compound, space group, system, functional, remark, result
monoclinic Ti4CaO8, "C2/m, #12", -, r²SCAN+U, -, d ln μ/d ln V of the magnetic moment μ 0.02; bulk modulus of elasticity 82.4 GPa
2H-TaSe2, P63/mmc, "Pt substituting for Ta, 1 in 8", rVV10, doubtful: the cell may not be fully relaxed, substitutional energy 1.52 eV
monoclinic VO5Se, "C2/c, #15", -, r2SCAN, -, electron effective mass along the c axis 0.56 m_e; electron effective mass m* parallel to the reciprocal axis a* 8.8 m_e; effective electron mass in the b direction 37 m_e
tetragonal SnMg2AgSe4, "I-42m, #121", -, r²SCAN+rVV10, -, total spin mag. moment incl. SO coupling 0.87 μB per formula unit
tetragonal AuCu4Pd4, "I4/mmm, #139", -, r2SCAN, -, average net Bader charge per Pd atom -0.15 e; average net Bader charge per Cu atom 0.22 e; average net Bader charge per Au atom -0.26 e
rhombohedral BiAgY4S8, "R3m, #160", holes, r²SCAN + SOC, -, thermopower S with 1e+18 carriers/cm³ at 900 K 693 μV K⁻¹; thermopower S with 1e+19 carriers/cm³ at 900 K 494 μV K⁻¹; thermopower S with 1e+20 carriers/cm³ at 900 K 297 μV K⁻¹; thermopower S with 1e+21 carriers/cm³ at 900 K 108 μV K⁻¹
WSeTe/MoTeS heterobilayer, -, -, r²SCAN+rVV10, "unreliable, as it has next to no gap", interlayer binding energy 18.5 meV/Å^2; interfacial distance 3.59 Å; interface dipole Δ -0.357 eV
monoclinic NH4LiPO3F, "P21/c, #14", -, r²SCAN+rVV10, -, effective mass of electrons in the layer plane 0.53 m_e; m*_DOS (electrons) 0.53 m_e; 300 K effective density of conduction-band states N_C 9.7e+18 cm⁻³; energy separation to the next conduction band 0.62 eV; m_h 27 m_e; in-plane hole mass 22 m_e
RuCo4AlSi4, Amm2, -, r2SCAN, -, DOS near E_F (about ±0.4 eV) 0.227 states/eV per atom; electron spin polarization in an energy window around E_F 42.27 %; highest spin moment of any atom 0.927 μB
monoclinic ZrCrAgS4, "P21/m, #11", -, r2SCAN, -, volume per atom 20.2 Å³ per atom
Rb3PdH5, P4/mbm, interstitial Pd, HSE06, -, trap level E_t − E_v (+1/+2) 0.67 eV; trap depth E_c − E_t (+1/+2) 3.13 eV; trap level E_t − E_v (0/+1) 0.97 eV; trap depth E_c − E_t (0/+1) 2.83 eV
CaGeO3 perovskite, Pnma, -1.5% biaxial strain in the (100) plane, LDA, -, computed lowest direct bandgap 2.605 eV